Calculated properties

Crystal, Symmetry, Method, Undoped Seebeck coefficient with scattering by density of states (300 K) [μV/K], Undoped Seebeck coefficient with scattering by density of states (600 K) [μV/K], Undoped Seebeck coefficient with scattering by density of states (900 K) [μV/K]
orthorhombic Li7Ge2, Cmmm, HSE06 + SOC, 2, 6, 8